Pd2CuAl (space group Pmmm) by r²SCAN → volume of the conventional unit cell (4 atoms) 54.35 Å³